Q: What does DFT-PBEsol give for Heusler Ni₂MgSn?
A: The cell volume (Z = 4) is 225.9 Å³ and the volume per atom is 14.12 Å³.

Task: estimate the DFT-PBEsol result for rhodium cobalt oxide (RhCo₃O) [Pm-3m].
Answer: unit cell volume (Z = 1) 53.00 Å³

Q: What does DFT-r2SCAN give for K2GaB5O10·4H2O [C2221]?
A: The unit cell volume is 1308 Å³ and the number of formula units Z is 4.

Q: What does HISS give for Cu3Au-type Ni₃In?
A: The unit cell volume is 51.15 Å³ and the number of formula units Z is 1.

Q: What does DFT-r2SCAN give for V₅GaAl₂ intermetallic [I4/mmm]?
A: The unit cell volume is 220.5 Å³ and the number of atoms in the cell is 16.

Q: What does MACE-MPA-0 (machine-learned potential) give for Al₃SbAs₂ [P3m1]?
A: The unit-cell volume (Z = 1) is 151.4 Å³ and the volume per atom is 25.24 Å³.

Q: What does DFT-r2SCAN give for titanium tantalum boride (TiTa₄B₆) [Cmmm]?
A: The unit cell volume is 231.2 Å³, the number of formula units Z is 2 and the volume per atom is 10.51 Å³.

Q: What does optB86b-vdW give for BiPS4 [Ibca]?
A: The cell volume V (Z = 16) is 2274 Å³.

Q: What does r2SCAN+rVV10 give for manganese antimony telluride [C2/m]?
A: The volume of the unit cell (Z = 4) is 873.9 Å³.

Task: estimate the DFT-PBEsol result for chromium niobium nitride (CrNbN₂) [R-3m].
Answer: volume of the conventional unit cell (hexagonal axes, 12 atoms) 113.2 Å³ and volume per atom 9.434 Å³

Q: What does DFT-PBE give for HgSiNAs [P3m1]?
A: The cell volume is 77.42 Å³ and the number of atoms in the cell is 4.

Task: estimate the DFT-r2SCAN result for LaIn₂BiTe₂S₂ [P2/m].
Answer: unit-cell volume (8 atoms) 260.9 Å³